Calculated properties

Task: estimate the r2SCAN meta-GGA result for the Ga_Cd–Cl_Te pair in CdTe.
Answer: metastable transition level above valence band (+2/+1) 0.73 eV and metastable transition level above valence band (+1/0) 0.62 eV

Q: What does r²SCAN+rVV10 give for AlAuSr2 in R3m?
A: The layer strain when freed is 1.0 %, the layer spacing in the crystal is 7.96 Å and the shortest contact between layers is 4.61 Å.

Task: estimate the HSE06 hybrid DFT result for PdSi64 in P-43m.
Answer: calculated band gap 1.1 eV

Task: estimate the r2SCAN meta-GGA result for Ni3InGa2 in P6/mmm.
Answer: field gradient Vzz (Ni) 2.58 ×10²¹ V/m², field gradient's asymmetry (Ni) 0.48, quadrupole coupling size (Ni) 10.1 MHz, highest NQR line (Ni) 5.25 MHz, field gradient Vzz (In) 35.5 ×10²¹ V/m² and field gradient's asymmetry (In) 0.00

Q: What does DFT (PBEsol) give for Zn3AgKO4 in Cm (+2.4% equibiaxial strain in (010))?
A: The lowest optical phonon at the zone centre (negative if imaginary) is -76.27 cm⁻¹.

Task: estimate the r²SCAN+rVV10 with HSE06 band edges result for cubic CdTe (110) grown on tetragonal GeO2 (100).
Answer: valence offset (film less substrate) 3.36 eV and conduction offset (film less substrate) 0.90 eV

Q: What does r2SCAN meta-GGA give for Be13Er in Fm-3c?
A: The plasma frequency is 4.25 eV, the rms Fermi velocity is 6.10 ×10⁵ m/s and the resistivity times mean free path is 17.6 ×10⁻¹⁶ Ω m².

Q: What does PBEsol+SOC give for Ni4MnPtFe2 in P4/mmm?
A: The density of states within about 0.2 eV of the Fermi level is 1.034 states/eV per atom, the largest spin moment on one atom is 2.885 μB and the largest orbital moment on one atom, in size is 0.076 μB.